We ran DFT-r2SCAN on CuMgMo₂N₃ (Pm, No. 6) and found that its cell volume V is 711.2 Å³ and its number of atoms in the cell is 70.
We ran DFT-r2SCAN on ScPd₂Ge (Fm3̄m, No. 225) and found that its cell volume V is 255.7 Å³ and its number of atoms in the cell is 16.
We ran DFT-r2SCAN on Li₁₄MgO₈ (F4̄3m, No. 216) and found that its cell volume V is 792.1 Å³, its number of atoms in the cell is 92 and its volume per atom is 8.610 Å³.
We ran MACE-MPA-0 (machine-learned potential) on Zn₃V₂O₈ (R3̄m, No. 166) and found that its cell volume V (hexagonal axes, Z = 3) is 459.2 Å³.
We ran MACE-MPA-0 (machine-learned potential) on Hg₄TeSSe₂ (Pm, No. 6) and found that its cell volume V is 252.7 Å³ and its number of formula units Z is 1.
We ran HSE06+D3 on Hf2ZrS4Se2 (Cm) and found that its cell volume V (Z = 2) is 430.0 Å³.
We ran DFT-PBEsol on BaIn (Cmcm, No. 63) and found that its cell volume V is 548.7 Å³, its number of formula units Z is 8 and its volume per atom is 34.29 Å³.
When CsK₃S₂ (P4̄m2, No. 115) is calculated with DFT-HSE06, the cell volume V is 223.3 Å³ and the number of formula units Z is 1.
We ran MACE-MPA-0 (machine-learned potential) on La₄HfTi₂O₁₂ (R3̄, No. 148) and found that its cell volume V (hexagonal axes, 57 atoms) is 739.6 Å³.
We ran DFT-HSE06 on Tl₂WO₆ (P2/c, No. 13) and found that its cell volume V is 474.8 Å³ and its number of atoms in the cell is 36.
When Au₂GaSn₂Sb (P4̄m2, No. 115) is calculated with MACE-MPA-0 (machine-learned potential), the cell volume V is 149.8 Å³, the number of formula units Z is 1 and the volume per atom is 24.97 Å³.
We ran SCAN on B2 PdAl (Pm-3m) and found that its cell volume V (Z = 1) is 27.84 Å³.
When SnHfBr6 (C2/m) is calculated with rev-vdW-DF2 (remark: doubtful: two programs disagree under rev-vdW-DF2), the cell volume V (Z = 2) is 523.1 Å³.
When BeZn₃S₄ (I4̄2m, No. 121) is calculated with PET-OMat-S+D3(BJ) (machine-learned potential), the cell volume V is 286.6 Å³, the number of atoms in the cell is 16 and the volume per atom is 17.92 Å³.
When Ag₂ZnTiS₄ (I4̄, No. 82) is calculated with DFT-HSE06, the cell volume V (16 atoms) is 354.2 Å³ and the volume per atom is 22.14 Å³.
When Lu₂IrO₆ (P312, No. 149) is calculated with DFT-r2SCAN, the cell volume V is 115.3 Å³ and the number of atoms in the cell is 9.
We ran rev-vdW-DF2 on Zr₃S₃Se₂Te (P3m1, No. 156) and found that its cell volume V (9 atoms) is 220.0 Å³.
When Ba₂Hf₂P₃I₃ (P6̄m2, No. 187) is calculated with DFT-PBEsol, the cell volume V is 306.0 Å³ and the number of atoms in the cell is 10.
We ran r2SCAN+rVV10 on Bi₂O₂Se (I4/mmm, No. 139) and found that its cell volume V (Z = 2) is 183.4 Å³ and its volume per atom is 18.34 Å³.
When rock-salt ScN is calculated with DFT-PBEsol, the cell volume V is 89.43 Å³, the number of formula units Z is 4 and the volume per atom is 11.18 Å³.
We ran SevenNet-l3i5 (machine-learned potential) on cubic perovskite CaSnO3 (Pm-3m) and found that its cell volume V (5 atoms) is 67.19 Å³ and its volume per atom is 13.44 Å³.
We ran DFT-r2SCAN on CuAu (Imma, No. 74) and found that its cell volume V (40 atoms) is 582.0 Å³.
We ran r2SCAN+rVV10 on CuPuH₂Cl₈ (P1̄, No. 2) and found that its cell volume V (Z = 1) is 278.5 Å³.
We ran DFT-HSE06 on Ti₂Ru₅Ir (Amm2, No. 38) and found that its cell volume V is 221.5 Å³ and its number of atoms in the cell is 16.